PBEsol gives RhCoNiAl3 [#99] a computed band gap of 0.0 eV.

HSE06 predicts that NaMnSi2O6 [C2/c] has a computed band gap of 3.0 eV.